DFT results

YbI2 [P63mc]; r2SCAN+rVV10; density: 6.02 g/cm³; cohesive energy: 3.46 eV/atom; vs expt.: YbI2 (hexagonal, P-3m1): density = 5.8 g/cm³
OsRuNa2O6 [No. 148]; r2SCAN; density: 6.65 g/cm³; energy above competing phases: 15 meV/atom; cohesive energy: 4.78 eV/atom
ScRe [Pm-3m]; r2SCAN; density: 11.28 g/cm³; energy above competing phases: 516 meV/atom; cohesive energy: 5.55 eV/atom; states at Fermi level: 1.50 per eV per atom
PdTaCu3Te4 [No. 111]; r2SCAN; density: 7.50 g/cm³; energy above competing phases: 137 meV/atom; cohesive energy: 3.84 eV/atom
AlNa4Ge [No. 129]; PBEsol; density: 1.84 g/cm³; states at Fermi level: 0.32 per eV per atom
Li2MgGeO4 [C2/m]; r2SCAN; density: 4.20 g/cm³; energy above competing phases: 42 meV/atom; cohesive energy: 4.81 eV/atom
MnO [Cmc21]; r2SCAN+U; density: 4.46 g/cm³; energy above competing phases: -59 meV/atom; vs expt.: MnO (manganosite, Fm-3m): density = 5.364 g/cm³ (printed as specific gravity)
SnGa3Mn5Ti [No. 160]; r2SCAN+rVV10; density: 7.17 g/cm³; cohesive energy: 3.68 eV/atom; states at Fermi level: 0.39 per eV per atom
GdMnGe [Pnma]; r2SCAN; density: 7.70 g/cm³; energy above competing phases: 6 meV/atom; cohesive energy: 4.37 eV/atom; states at Fermi level: 0.43 per eV per atom
Mn4InAl3 [Pmmm]; r2SCAN; density: 5.74 g/cm³; energy above competing phases: 33 meV/atom; cohesive energy: 3.48 eV/atom; states at Fermi level: 0.42 per eV per atom
HgLuCsTe3 [No. 63]; r2SCAN; density: 6.60 g/cm³; energy above competing phases: -13 meV/atom; cohesive energy: 3.17 eV/atom
PtBe2 [I4/mmm]; r2SCAN; density: 10.31 g/cm³; cohesive energy: 4.76 eV/atom; states at Fermi level: 0.21 per eV per atom
GaMnSc [No. 74]; r2SCAN; density: 5.48 g/cm³; cohesive energy: 3.82 eV/atom; states at Fermi level: 0.66 per eV per atom
ErAuO [R-3m]; PBE; density: 11.50 g/cm³; energy above competing phases: 113 meV/atom
SnAg2Cs2Te4 [No. 132]; PBE; density: 5.04 g/cm³; energy above competing phases: 31 meV/atom; cohesive energy: 2.65 eV/atom
HgO [F-43m], no spin; PBE; density: 9.70 g/cm³; cohesive energy: 1.82 eV/atom; states at Fermi level: 0.08 per eV per atom; vs expt.: HgO (Pnma): cohesive energy = 401.32 kJ/mol (enthalpy of atomisation at 298.15 K); HgO (red, orthorhombic, Pnma): density = 11.1 g/cm³ (298 K)